| Formula | Symmetry | Case | Functional | Remark | Result |
|---|---|---|---|---|---|
| S3SnZr | Pnma | Al_{Zr} defect, at the chemical potential limit most favorable to the defect | r²SCAN+rVV10 with HSE06 band edges | - | formation energy with Fermi level at valence band top (charge +1) 1.40 eV; formation energy with Fermi level at valence band top (charge 0) 1.26 eV; formation energy with Fermi level at valence band top (charge -1) 1.28 eV |
| CaAg2La | Fm-3m | - | HSE06 | - | formation energy -0.30 eV per atom |
| RbK2Pb2F7 | C2/m | - | r²SCAN | - | r2SCAN gap without the coupling 4.33 eV |
| Ge4Ir4Nb2TaV | Pm | - | r²SCAN | - | formation energy -0.53 eV per atom |
| Al2Ca2O9Sn2 | Pbcn | F_{O} defect, growth environment most conducive to this defect, lattice site 4c (0, 0.47, 0.25) | r²SCAN with HSE06 band edges | further charges may be stable | formation energy with Fermi level at valence band top (charge +1) -2.43 eV; formation energy with Fermi level at valence band top (charge -1) 6.61 eV |
| C20H12N2O2 | P-1 | - | r²SCAN+rVV10 | - | bulk modulus 15 GPa |
| C14H17N3O4S | P-1 | - | r²SCAN+rVV10 | - | electrons per atom (filled shells, N 2p) 3.6; band centre from the valence band top (filled shells, N 2p) -5.92 eV; electrons per atom (filled shells, S 3p) 4.5; band centre from the valence band top (filled shells, S 3p) -1.81 eV |
| AgK2Sb | Cmcm | - | r²SCAN | - | highest zone-centre vibration of the computed cell 191.0 cm⁻¹ |